Calculations on ordered Sn0.25Si0.75 [P3m1] (+1.5% biaxial strain in the (0001) plane, other dimensions held) with GFN1-xTB (tight binding) yield an elastic strain energy of 5.258 meV per atom and a mean in-plane stress σ_∥ (positive = tensile) of 2.259 GPa. With HSE06, we obtain for Fe3Cd2Si [R-3m] (+2.4% biaxial strain in the (0001) plane) (remark: doubtful) an elastic strain energy of 11.94 meV per atom. With r²SCAN, we obtain for ordered Cd0.5Hg0.5S [C2] (-1.2% biaxial strain in the (010) plane) an elastic strain energy of 1.633 meV per atom and a mean in-plane stress σ_∥ (positive = tensile) of -0.949 GPa. Calculations on Pb4SSe2Te [P4/mmm] (+1% biaxial strain in the (001) plane, other dimensions held) with LDA yield an elastic strain energy of 2.682 meV per atom and a mean in-plane stress σ_∥ (positive = tensile) of 1.517 GPa. With GFN1-xTB (tight binding), we obtain for PtSnTi2S8 [P3m1] (-1.6% biaxial strain in the (0001) plane) (remark: doubtful: it relaxed to a cell whose proportions differ from the given one's by over 8%) an elastic strain energy of 3.294 meV per atom and a mean in-plane stress σ_∥ (positive = tensile) of -1.986 GPa. With r²SCAN, we obtain for GaAl3PAs3 [Cm] (-1.5% biaxial strain in the (010) plane, other dimensions held) an elastic strain energy of 6.202 meV per atom and a mean in-plane stress σ_∥ (positive = tensile) of -3.071 GPa. Calculations on NaLuS2 [R-3m] (+3% biaxial strain in the (0001) plane, other dimensions held) with r²SCAN yield an elastic strain energy of 17.32 meV per atom and a mean in-plane stress σ_∥ (positive = tensile) of 4.033 GPa. With SevenNet-0+D3(BJ) (machine-learned potential), we obtain for MgBaS2O8 [R-3] (-1.2% biaxial strain in the (10-10) plane) an elastic strain energy of 1.234 meV per atom and a mean in-plane stress σ_∥ (positive = tensile) of -1.314 GPa.